nickel technetium oxide (NiTcO3) (space group R32) by r²SCAN+U => net magnetization 0.00 T, FM stabilisation energy against the most favourable competing order -159 meV per magnetic atom